Task: estimate the r²SCAN+U result for Mn$_2$P$_5$O$_{15}$ (space group P2/c).
Answer: states at the Fermi level 0.13 per eV per atom

Task: estimate the r2SCAN meta-GGA result for GaCu$_2$Sr$_2$ (space group C2/c).
Answer: states at the Fermi level 0.56 per eV per atom

Q: What does r2SCAN meta-GGA give for Mn$_8$N (space group P4$_2$/mnm)?
A: The states at the Fermi level is 0.60 per eV per atom.

Task: estimate the r2SCAN meta-GGA result for Mo4Fe2Si5 (space group Ibam).
Answer: states at the Fermi level 0.67 per eV per atom

Q: What does r2SCAN meta-GGA give for Hf$_5$P$_6$ (space group C2/m)?
A: The states at the Fermi level is 0.29 per eV per atom.

Task: estimate the r2SCAN meta-GGA result for Hf5Ti5Si6 (space group Amm2).
Answer: states at the Fermi level 0.42 per eV per atom

Q: What does r2SCAN meta-GGA give for CaCo3 (space group R-3m)?
A: The states at the Fermi level is 0.53 per eV per atom.

Q: What does r2SCAN meta-GGA give for Pt$_3$Sc$_2$Si$_5$ (space group Ibam)?
A: The states at the Fermi level is 0.26 per eV per atom.

Task: estimate the r2SCAN meta-GGA result for Pt$_8$Cr$_2$Mo (space group C2/m).
Answer: states at the Fermi level 0.84 per eV per atom

Task: estimate the r²SCAN+rVV10 result for In$_4$CuBiSe$_8$ (space group R3m).
Answer: states at the Fermi level 0.027 per eV per atom

Q: What does r2SCAN meta-GGA give for V2CrZn (space group P4/mmm)?
A: The states at the Fermi level is 0.26 per eV per atom.

Task: estimate the r2SCAN meta-GGA result for AuMg$_2$LaGe (space group I4mm).
Answer: states at the Fermi level 0.30 per eV per atom